Calculated properties

| crystal | space group | system | theory | remark | result |
|---|---|---|---|---|---|
| Ag2AlBO4 | I-4 | Pb substituting for Al, 1 in 4 | r2SCAN+rVV10 | - | net spin magnetic moment per cell 0.926 Bohr magnetons; highest spin magnetic moment among all atomic sites 0.117 Bohr magnetons |
| B1 Mg1 O3 Rb1 | P2₁3 | p-type carriers | r2SCAN + spin-orbit coupling | The holes are so heavy that they may hop rather than move in bands, which the calculation assumes | Seebeck coefficient α for a doping density of 1e+18/cm³ at 600 K 814 μV K⁻¹; Seebeck coefficient α for a doping density of 1e+19/cm³ at 600 K 615 μV K⁻¹; Seebeck coefficient α for a doping density of 1e+20/cm³ at 600 K 416 μV K⁻¹; Seebeck coefficient α for a doping density of 1e+21/cm³ at 600 K 213 μV K⁻¹ |
| Ac1 H4 Ni1 | P2₁/m | - | DFT (r2SCAN) | - | volume per atom 10.8 Å³ per atom |
| Au1 Pt6 W1 | P4/mmm | neutral platinum-on-tungsten antisite defect, simulation box of 32 atoms | DFT (r2SCAN) | - | DOS within ~0.4 eV of EF 0.825 states/eV per atom |
| PdP2 | Pa-3 | - | DFT (r2SCAN) | - | electron effective mass for density of states calculations 0.47 mₑ; CB effective density of states at 300 K 8.1e+18 cm^-3; splitting between the lowest and second-lowest conduction bands 0.00 eV; effective mass of holes 0.19 mₑ; hole DOS mass mdh 1.1 mₑ; effective DOS Nv (T = 300 K) 3e+19 cm^-3 |
| Ir2Si | Pnma | - | PBEsol + spin-orbit coupling | - | a-axis plasma energy 2.9 eV; b-axis plasma energy 3.0 eV; plasma energy along the c axis 2.1 eV |
| Cu1 O3 Ti1 | P-1 | T = 600 K | DFT (r2SCAN) | - | phonon frequency below which 50% of the heat is carried 70 1/cm; phonon frequency below which 90% of the heat is carried 261 1/cm |
| Mn1 Na1 O4 Pd1 | Imma | - | r2SCAN+U | - | E above hull 73 meV/atom; calculated density 4.96 g/cm3 |
| chalcopyrite AgGaS₂ | I-42d | gallium-on-silver antisite defect | r2SCAN with HSE06 band edges | further charges may be stable | number of unpaired spins in charge state +2 0.00; number of unpaired spins in charge state +1 1; number of unpaired spins in charge state 0 0.00 |
| Tl4HgI6 | P4/mnc | - | r2SCAN+rVV10 | - | hole effective mass mh* in the (001) plane 0.55 mₑ; hole effective mass along the c axis 0.54 mₑ |
| Cd1 O1 Ra1 Te1 | P6₃mc | - | r2SCAN+rVV10 shifted to the HSE06 gap | - | calculated absorption onset relative to the band gap 0.03 eV; direct-transition absorption onset at α = 10 × 10⁴ cm⁻¹ 3.17 eV; direct contribution to the absorption coefficient at 589 nm 0.00 per μm; theoretical maximum power conversion efficiency of a 0.5 μm thick solar cell from direct absorption 13.4 % |
| calcite-type InBO₃ | R-3c | - | DFT (r2SCAN) | - | mean In on-site force constant 262 N/m; mean B on-site force constant 621 N/m; mean O on-site force constant 337 N/m |
| BaBiNbO6 | P-31c | - | DFT (r2SCAN) | - | strongest infrared line wavenumber 242 1/cm; integrated intensity of the strongest infrared absorption band 2803 km/mol; infrared intensity sum 8731 km/mol; highest longitudinal-optic (LO) polar mode frequency 635 1/cm |
| Ba1 O8 V3 | P2₁/m | - | r2SCAN+U | - | shear modulus of elasticity 33 GPa; modulus of elasticity in tension 86 GPa |
| Au6 Co1 | R-3m | - | PET-OMat-S (machine-learned potential) | - | isotropic shear modulus μ (Hill approximation) 6.61 GPa; aggregate Young's modulus Y (VRH) 19.51 GPa; c11 162.1 GPa; c12 139.0 GPa; c13 113.9 GPa; c33 147.4 GPa |
| Sc2Ni2Cu | C2/c | - | DFT (r2SCAN) | - | volume-specific absorption cross-section σ_abs/V of a small sphere in H₂O (400–700 nm) 16 μm²/μm³; volume-specific absorption cross-section σ_abs/V of a small sphere in H₂O (700–1350 nm) 5.2 μm²/μm³ |
| Gd2S3-type Sc₂O₃ | Pnma | mobile electrons | r2SCAN + spin-orbit coupling | - | Seebeck coefficient α for a doping density of 1e+18/cm³ at 300 K -473 μV K⁻¹; Seebeck coefficient α for a doping density of 1e+19/cm³ at 300 K -278 μV K⁻¹; Seebeck coefficient α for a doping density of 1e+20/cm³ at 300 K -110 μV K⁻¹; Seebeck coefficient α for a doping density of 1e+21/cm³ at 300 K -28 μV K⁻¹ |
| monoclinic HfO2 | P21/c | Si on Hf's site next to Ta on Hf's site | PBE0 | some electrons of Si_Hf–Ta_Hf(-2) may be the host's own | (2-/-) level relative to the valence band maximum 5.48 eV |
| cubic Laves phase GdFe₂ | - | - | DFT (r2SCAN) | - | μ_Gd 7.62 Bohr magnetons; μ_Fe -2.64 Bohr magnetons |
| MgGa4Al | P6/mmm | - | DFT (r2SCAN) | - | plasma frequency 10.11 eV; square root of the mean-square Fermi velocity 14.4 ×10⁵ m/s; electrical resistivity times electron MFP 7.21 ×10⁻¹⁶ Ω m²; lowest plasma frequency ωp 9.10 eV; largest intraband plasma frequency 10.58 eV; ρλ along the most favorable axis 6.74 ×10⁻¹⁶ Ω m² |
| Ta5WRu6 | Immm | - | DFT (r2SCAN) | - | incompressibility 275 GPa |
| monoclinic SrBi₂O₄(100)/cubic MnS(100) junction | - | - | r2SCAN+rVV10 | - | interface separation energy 0.390 J/m2; shortest interfacial contact distance 2.06 angstrom; dipole potential step across the interface -1.10 eV |
| C₁₆H₁₄CdN₄O₂Se₂ | P2₁/c | - | r2SCAN+rVV10 | - | mean Bader charge on cadmium atoms 1.22 e; mean Bader charge on carbon atoms 0.34 e; mean Bader charge on oxygen atoms -1.19 e; mean Bader charge on nitrogen atoms -1.37 e; mean Bader charge on hydrogen atoms 0.08 e; mean Bader charge on selenium atoms 0.00 e |
| Ag1 As1 In2 S2 | I-4m2 | external pressure of 4 GPa | SevenNet-0 (machine-learned potential) | - | volume per atom 25.1 Å³ per atom |
| amorphous Hf53Al27Si20 oxide | - | - | r2SCAN+rVV10 | a learned potential made the glass | mass density (ρ) 6.48 g/cm3 |
| Ag1 F6 Pt1 | P-1 | - | DFT (r2SCAN) | - | phonon mean free path at which the normalized cumulative κL reaches 0.5 (BTE with r2SCAN, T = 300 K) 8.9 nm; r2SCAN BTE 4ph share of heat-carrying phonon scattering at T = 300 K 16.5 % |
| F1 Mg1 N1 Se2 Y2 | P2₁/m | - | hybrid DFT (HSE06) | - | calculated electronic band gap 3.40 eV |
| Ag1 As1 O6 W1 | P-31c | - | r2SCAN shifted to the HSE06 gap | - | calculated absorption onset relative to the band gap 0.25 eV; direct-transition absorption onset at α = 10 × 10⁴ cm⁻¹ 3.05 eV; direct contribution to the absorption coefficient at 589 nm 1.6 per μm; theoretical maximum power conversion efficiency of a 0.5 μm thick solar cell from direct absorption 20.0 % |
| Cr2Co3Zn | P4/mmm | - | DFT (r2SCAN) | - | Vzz at the Cr nucleus 0.48 ×10²¹ V/m²; EFG asymmetry (Cr) 0.00; absolute value of the nuclear quadrupole coupling constant of chromium 1.74 MHz; highest NQR transition frequency for Cr 0.868 MHz; Vzz at the Zn nucleus -2.44 ×10²¹ V/m²; EFG asymmetry (Zn) 0.00 |
| Ba1 Nb1 O6 Sr1 Zr1 | P4mm | - | DFT (PBEsol) | - | incompressibility 173 GPa |
| Sr2HgGe | Fm-3m | - | PET-OMAD-S (machine-learned potential) | - | volume per atom 28.6 Å³ per atom |
| Ga1 O2 V1 | C2/m | - | r2SCAN+U | - | 2p-projected electron count per O site in the occupied bands 5.0; O 2p-band center vs. EF (occupied states) -5.30 eV |